{"formula": "CoPtGeSi", "sg": "Pm, no. 6", "xc": "PBE", "volume of the conventional unit cell [Å³]": 114.8, "number of atoms in the cell": 8, "volume per atom [Å³]": 14.35}